We ran r2SCAN+U on KMn2(PO4)3 (R-3c) and found that its total magnetic moment per formula unit is 0.00 μB.

When V3S5Se (P3m1) is calculated with rev-vdW-DF2 (remark: another spin order may be lower), the magnetic moment per formula unit is 2.11 μB.

We ran r²SCAN on Ru8Al7CuO32 (P-1) (remark: the magnetic order is undecided) and found that its total magnetic moment is 0.00 μB per formula unit.

We ran PBEsol+SOC on Pb3CrSeTe3 (R3m) (remark: another spin order may be lower) and found that its net moment is 3.95 μB per formula unit.

When NpP (Fm-3m) is calculated with HSE, the magnetic moment is 3.68 μB/formula unit.

We ran MS-PBEl on MnCo7 (P-6m2) and found that its magnetic moment is 14.39 μB/formula unit.

We ran r²SCAN on Al4AuCo3 (P3m1) (remark: another spin order may be lower) and found that its total spin moment is 4.79 μB/formula unit.

When V2NbNaO8 (Pmmn) is calculated with r²SCAN, the magnetic moment is 0.00 μB/formula unit.

We ran r²SCAN on Pd5Mn2Ge (Pbam) and found that its net moment per formula unit is 0.00 μB.

When Mn5Si3 (I4/mcm) is calculated with r²SCAN, the net magnetic moment is 13.95 μB/formula unit.

We ran r²SCAN on Ni2YSi2 (I4/mmm) and found that its magnetic moment per formula unit is 0.00 μB.

We ran r2SCAN+rVV10 on TbLiS2 (R-3m) (remark: 4f moments left out) and found that its net moment is 0.00 μB/formula unit.

When Co4FeGe (Cmme) is calculated with r²SCAN, the net moment per formula unit is 9.55 μB.

We ran r²SCAN on KBO2 (R-3c) and found that its magnetic moment is 0.00 μB/formula unit.

When rutile CrO2 is calculated with r²SCAN, the magnetic moment is 2.00 μB per formula unit.

We ran r²SCAN on Rh6NbZr (P63/mmc) and found that its net magnetic moment is 0.00 μB per formula unit.